Simulation summary

r2SCAN gives Y₂Ni₁₆Zn [R3m, No. 160] a cell volume V (hexagonal axes) of 703.9 Å³ and a number of formula units Z of 3.